Simulation summary

Calculations on In2AlAsSb2 (space group I-4m2) with MACE-MPA-0 (machine-learned potential) yield a unit-cell volume of 382.0 Å³ and a number of atoms in the cell of 12.